{"formula": "LuNi3Zn2", "sg": "P6/mmm", "xc": "r²SCAN", "heat of formation [eV per atom]": -0.36}
{"formula": "Mo3Ag", "sg": "P4/mmm", "xc": "PBE", "remark": "doubtful: it includes the strain energy of another functional's geometry", "heat of formation [eV per atom]": 0.43}
{"formula": "K2O6BrCl", "sg": "R3m", "xc": "SevenNet-0 (machine-learned potential)", "heat of formation [eV per atom]": -0.74}
{"formula": "TlAu2Li3", "sg": "P4/mmm", "xc": "r²SCAN", "heat of formation [eV per atom]": -0.43}